Simulation summary

## InSrCsI6 in P312, trigonal
PET-OMAD-S (machine-learned potential) results
energy of formation: -1.27 eV per atom

## Ti3ScSe6S2 in P-3m1, trigonal
r²SCAN+rVV10 results
energy of formation: -1.38 eV per atom

## BeNa2GeP2 in P3m1, trigonal
DFT-PBEsol results
energy of formation: -0.36 eV per atom

## Sn5Pd6Sb in Pmn21, orthorhombic
DFT-r2SCAN results
energy of formation: -0.49 eV per atom